1. cubic In2Ni21P6 (Fm-3m): r²SCAN volume of the conventional unit cell (116 atoms) 1331 Å³